Calculated properties

## Ni2K3IO9 (P63/mmc)
r²SCAN+U results
magnetic moment per atom: 0.00 μB per atom

## Ca10P6O24Se (P-3), (01-11) facet, half a layer of O termination above half a layer of Ca, half a layer of O and O, from the bulk band edges
DFT (r2SCAN) results
conduction band minimum below the vacuum level: 0.75 eV

## LiGa (Fd-3m), holes
HSE06+SOC results
900 K Seebeck coefficient when doped to 1e+18 carriers per cubic centimeter: 1 μV/K
900 K Seebeck coefficient when doped to 1e+19 carriers per cubic centimeter: 2 μV/K
900 K Seebeck coefficient when doped to 1e+20 carriers per cubic centimeter: 12 μV/K
900 K Seebeck coefficient when doped to 1e+21 carriers per cubic centimeter: 36 μV/K

## SnHgAg2Se2Te2 (C2), Mn atom occupying an Ag lattice site, substitution level 1/8
r²SCAN+rVV10 results
remark: doubtful: it includes the strain energy of another functional's geometry
substitution energy E_sub: -0.73 eV

## scheelite hafnium germanate
hybrid DFT (HSE06) results
theoretical min. direct gap: 6.36 eV
theoretical E_g^SOC: 6.20 eV

## TiAlN2 (001) [rock salt (100)] grown on cubic ZnS (110)
r²SCAN+rVV10 results
d_min (film–substrate): 2.60 Å
interface dipole potential step ΔV: -2.42 eV

## amorphous Sb14Sn10Te76
r²SCAN with HSE06's shift results
remark: a learned potential made the glass
refractive index n at λ = 1550 nm: 5.004

## Zn2MgS3 (Cmc21), holes
HSE06+SOC results
300 K Seebeck coefficient when doped to 1e+18 carriers per cubic centimeter: 583 μV/K
300 K Seebeck coefficient when doped to 1e+19 carriers per cubic centimeter: 386 μV/K
300 K Seebeck coefficient when doped to 1e+20 carriers per cubic centimeter: 204 μV/K
300 K Seebeck coefficient when doped to 1e+21 carriers per cubic centimeter: 77 μV/K

## SnAg2F6 (P42/mnm)
DFT (r2SCAN) results
m*_DOS (electrons): 0.51 m₀
CB effective density of states at room temperature: 9.1e+18 cm⁻³
gap to the next-higher conduction band: 1.38 eV
hole mass: 6.0 m₀
hole density-of-states effective mass: 17 m₀
N_V (300 K): 1.8e+21 cm⁻³

## CsCdP7 (R3)
r²SCANh results
theoretical bandgap energy: 2.29 eV

## Si3C2N6 (R-3c)
a calculation of effective masses (r²SCAN on HSE06's structure, without spin-orbit coupling) results
separation ΔE between the top valence band and the next lower band at the hole band edge: 1.40 eV

## hexagonal MoTe2 (0001) grown on cubic GeTe (100)
r²SCAN+rVV10 results
work of separation: 0.377 J/m²
d_min (film–substrate): 3.80 Å
interface dipole potential step ΔV: 0.00378 eV

## Y3O4Br (Cmcm), Br vacancy
r²SCAN with HSE06 band edges results
unpaired electron count at charge +1: 0.00
unpaired electron count at charge 0: 1
unpaired electron count at charge -1: 0.00

## zinc hexafluorostannate (ZnSnF6) (R-3)
DFT (r2SCAN) results
theoretical direct gap E_g,dir with spin-orbit coupling included: 4.64 eV

## indium sesquiselenide (In2Se3) (Cc)
HSE06+SOC results
Seebeck coefficient along the most conductive principal axis at 900 K without doping: -380 μV/K
900 K undoped thermopower along the axis of second-highest σ: -710 μV/K
intrinsic thermopower along the third most conductive direction at 900 K: -775 μV/K

## MoTiGdNaO6 (P21)
r²SCAN+U results
remark: the magnetic order is undecided
largest atomic magnetic moment: 6.85 Bohr magnetons
spontaneous magnetization: 0.00 T
FM stabilisation energy against the most favourable competing order: -9 meV per magnetic atom